DFT results

crystal & symmetry & case & method & remark & result \\
\hline
Y3InO & Ama2 & - & r2SCAN+rVV10 & - & resistivity times mean free path along worst axis 113 ×10⁻¹⁶ Ω m² \\
β-InSe & P63/mmc & - & r2SCAN + SOC & The undoped crystal's own electrons and holes change the coefficient by 10 μV/K or more up to 10¹⁸ per cm³ at 900 K, and the second set's often at heavier doping and lower temperature too. Those values hang on the gap, and on giving electrons and holes the same relaxation time. r2SCAN usually makes a gap too narrow. HSE06 gives these bands a gap of 1.18 eV & undoped Seebeck coefficient (a, 600 K) -645 μV/K; undoped Seebeck coefficient (a, 900 K) -437 μV/K; undoped Seebeck coefficient (c, 600 K) -36 μV/K \\
Ni2As & Immm & - & DFT-LDA & - & formation energy -0.23 eV/atom \\
K2S2O5 & P2_1/m & (001) biaxial strain, ε = -1.5% & DFT (PBEsol) & - & lowest optical phonon at the zone centre (negative if imaginary) 48.33 cm⁻¹ \\
CaGa2Sb2O7 & R32 & - & PBEsol+D3(BJ) & doubtful: it includes the strain energy of another functional's geometry & formation energy -1.92 eV/atom \\
ordered Mg0.25Cd0.75O & Pmmm & substitutional Gd impurity at the Cd site (Gd_{Cd}), 2t (x, y, z) = (0.5, 0.5, 0.24) & r2SCAN with HSE06 band edges & further charges may be stable; Its formation energy is below zero at every Fermi level, so either the crystal takes up this defect in bulk, or a competing phase that would limit it isn't listed; 4f levels left out & transition level below conduction band (+1/0) 0.00 eV \\
Cu3Zn2Al & Cmmm & - & DFT (PBEsol) & - & lowest optical phonon at the zone centre (negative if imaginary) 13.25 cm⁻¹ \\
manganic phosphate & P-1 & - & r2SCAN+U & - & nearest neighbours (P–O) 1.50 Å; nearest neighbours (Mn–O) 1.86 Å \\
Sr4MgS5 & I4/mmm & - & DD-r2SCANH & - & theoretical smallest direct gap 3.916 eV \\
Ca6Bi2ON & Fm-3m & - & r2SCAN meta-GGA & - & plasma frequency 2.79 eV; rms Fermi velocity 5.42 ×10⁵ m/s; resistivity times mean free path 34.9 ×10⁻¹⁶ Ω m² \\
beta-BiBO & P2_1/c & negative charge carriers (e⁻) & r2SCAN + SOC & The electrons are so heavy that they may hop rather than move in bands, which the calculation assumes & Seebeck coefficient at 600 K (doping 1e+18 per cm³) -781 μV/K; Seebeck coefficient at 600 K (doping 1e+19 per cm³) -582 μV/K; Seebeck coefficient at 600 K (doping 1e+20 per cm³) -384 μV/K; Seebeck coefficient at 600 K (doping 1e+21 per cm³) -179 μV/K \\
WSSe on MoTeS & - & - & r2SCAN+rVV10 & - & binding energy 18.01 meV/Å²; spacing 3.444 Å; interface dipole -0.122 eV \\
AuSb2S2 & P2_1/m & - & r2SCAN+rVV10 & - & mean Bader charge (Au) -0.37 e; mean Bader charge (Sb) 1.02 e; mean Bader charge (S) -0.84 e \\
La3CuAg2 & P4/mmm & - & r2SCAN meta-GGA & - & electrons per atom (filled shells, Ag 4d) 9.7; band centre from the Fermi level (filled shells, Ag 4d) -5.07 eV \\
K3(SeO4)F & I4/mcm & - & r2SCAN shifted to the HSE06 gap & - & refractive index at 589 nm (across c) 1.57; refractive index at 589 nm (along c) 1.58 \\
CoIr2Ge4 & C2/m & - & DFT-LDA & - & density of states within about 0.2 eV of the Fermi level 0.480 states/eV per atom; spin polarisation near the Fermi level -11.48 %; largest spin moment on one atom 0.223 μB \\